Computed values

Within r2SCAN meta-GGA, Pd2LaSb2 (#139) is found to have a density of states at the Fermi level with spin-orbit coupling of 0.32 per eV per atom.

Within the bands' velocities (r2SCAN, with PBEsol's spin-orbit correction), NaCl-type SnP is found to have a r2SCAN plasma energy including any spin-orbit correction of 8.80 eV.